DFT results

InGaP2 (100) [zincblende (110)] with a CuGaS2 (101) overlayer by r2SCAN+rVV10 with HSE06 band edges => valence-band edge of CuGaS2 above that of InGaP2 -0.299 eV, conduction-band edge of CuGaS2 above that of InGaP2 0.104 eV
CuAlTe2 (110) with a SiC (110) (F-43m) overlayer by r2SCAN+rVV10 with HSE06 band edges => valence-band edge of SiC above that of CuAlTe2 -0.841 eV, conduction-band edge of SiC above that of CuAlTe2 -0.728 eV
Ia-3 Y2O3(110) on F-43m BN(110) by r2SCAN+rVV10 with HSE06 band edges => valence-band edge of Y2O3 above that of BN -1.24 eV, conduction-band edge of Y2O3 above that of BN -1.36 eV
GeSb2Te4 (0001) with a BaF2 (111) overlayer by r2SCAN+rVV10 with HSE06 band edges => valence-band edge of BaF2 above that of GeSb2Te4 -4.41 eV
Gd3NbO7 (010) with a SrN2O6 (100) overlayer by r2SCAN+rVV10 with HSE06 band edges (remark: 4f levels left out) => valence-band edge of SrN2O6 above that of Gd3NbO7 -2.76 eV, conduction-band edge of SrN2O6 above that of Gd3NbO7 -1.24 eV
Al4SiC4 (10-10) with a NaScO2 (0001) overlayer by r2SCAN+rVV10 with HSE06 band edges => valence-band edge of NaScO2 above that of Al4SiC4 -1.25 eV, conduction-band edge of NaScO2 above that of Al4SiC4 2.60 eV
R3m MoS2(0001) on Fm-3m PbSe(111) by r2SCAN+rVV10 with HSE06 band edges => valence-band edge of MoS2 above that of PbSe -0.919 eV, conduction-band edge of MoS2 above that of PbSe 0.181 eV
Bi2TeO5 (100) with an AlP (100) overlayer by r2SCAN+rVV10 with HSE06 band edges => valence-band edge of AlP above that of Bi2TeO5 1.91 eV, conduction-band edge of AlP above that of Bi2TeO5 1.09 eV
CuAlTe2 (110) with a SnSe (100) (Pnma) overlayer by r2SCAN+rVV10 with HSE06 band edges => valence-band edge of SnSe above that of CuAlTe2 -0.14 eV, conduction-band edge of SnSe above that of CuAlTe2 -1.27 eV
P63mc InN(11-20) on Pm-3m KZnF3(110) by r2SCAN+rVV10 with HSE06 band edges => valence-band edge of InN above that of KZnF3 2.38 eV, conduction-band edge of InN above that of KZnF3 -3.31 eV
ZrS2 (0001) with a GaSb (100) overlayer by r2SCAN+rVV10 with HSE06 band edges => valence-band edge of GaSb above that of ZrS2 1.60 eV, conduction-band edge of GaSb above that of ZrS2 0.540 eV
AlGaN2 (100) [wurtzite (11-20)] with a CuBr (110) overlayer by r2SCAN+rVV10 with HSE06 band edges => valence-band edge of CuBr above that of AlGaN2 0.84 eV, conduction-band edge of CuBr above that of AlGaN2 -1.36 eV
CuAlS2 (103) with a CuGaS2 (103) overlayer, lattice match 4 by r2SCAN+rVV10 (remark: not checked against measurements) => valence-band edge of CuGaS2 above that of CuAlS2 0.18 eV, conduction-band edge of CuGaS2 above that of CuAlS2 -0.78 eV
InN (11-20) with a monoclinic Ga2O3 (100) overlayer by r2SCAN+rVV10 with HSE06 band edges => valence-band edge of Ga2O3 above that of InN -1.85 eV, conduction-band edge of Ga2O3 above that of InN 1.64 eV [expt.: the interface of Ga2O3 with InN: valence band offset 0.55 eV (InN's edge is the higher, InN film on beta-Ga2O3, some interfacial oxygen likely, XPS), conduction band offset 3.35 eV (Ga2O3's edge is the higher, InN film on beta-Ga2O3, derived from valence offset with InN gap taken as 0.7 eV, XPS and REELS gap)]
F-43m AlP(111)A on Fm-3m RaF2(111) by r2SCAN+rVV10 with HSE06 band edges => valence-band edge of AlP above that of RaF2 4.19 eV, conduction-band edge of AlP above that of RaF2 -1.35 eV
Fm-3m PbS(100) on Fm-3m CaO(100) by r2SCAN+rVV10 with HSE06 band edges => valence-band edge of PbS above that of CaO 1.73 eV, conduction-band edge of PbS above that of CaO -3.14 eV
CuInSe2 (110) with a Ca2PI (10-14) overlayer by r2SCAN+rVV10 with HSE06 band edges => valence-band edge of Ca2PI above that of CuInSe2 -0.318 eV, conduction-band edge of Ca2PI above that of CuInSe2 1.27 eV
MgPdF6 (0001) with a MoSe2 (0001) overlayer by r2SCAN+rVV10 with HSE06 band edges => valence-band edge of MoSe2 above that of MgPdF6 3.70 eV, conduction-band edge of MoSe2 above that of MgPdF6 0.860 eV
AgAlSe2 (101) with a hexagonal CdS (10-10) overlayer by r2SCAN+rVV10 with HSE06 band edges => valence-band edge of CdS above that of AgAlSe2 -0.31 eV, conduction-band edge of CdS above that of AgAlSe2 -0.43 eV
BeF2 (10-11) with an Y2SiO5 (20-1) overlayer by r2SCAN+rVV10 with HSE06 band edges => valence-band edge of Y2SiO5 above that of BeF2 3.42 eV, conduction-band edge of Y2SiO5 above that of BeF2 -1.08 eV
NaErS2 (0001) with a trigonal La2O3 (0001) overlayer by r2SCAN+rVV10 with HSE06 band edges (remark: 4f levels left out) => valence-band edge of La2O3 above that of NaErS2 -1.60 eV, conduction-band edge of La2O3 above that of NaErS2 0.537 eV
F-43m ZnS(100) on Fm-3m NaH(100) by r2SCAN+rVV10 with HSE06 band edges => valence-band edge of ZnS above that of NaH 0.613 eV, conduction-band edge of ZnS above that of NaH -0.879 eV
P63mc AlN(11-20) on C2/c SnNb2O6(100) by r2SCAN+rVV10 with HSE06 band edges => valence-band edge of AlN above that of SnNb2O6 -0.07 eV, conduction-band edge of AlN above that of SnNb2O6 3.09 eV
K3Sb (10-10) with a tetragonal ZrO2 (101) overlayer by r2SCAN+rVV10 with HSE06 band edges => valence-band edge of ZrO2 above that of K3Sb -4.02 eV, conduction-band edge of ZrO2 above that of K3Sb 0.800 eV